According to r²SCAN, Rb$_3$AuPb$_4$ intermetallic (space group No. 59) has a ΔE$_f$ of -0.37 eV/atom.